Simulation summary

Compound & Space group & Functional & Effective mass of electrons [m0] \\
\hline
PdPbCl$_6$ & R$\bar{3}$m, no. 166 & r2SCAN+rVV10 & 0.30 \\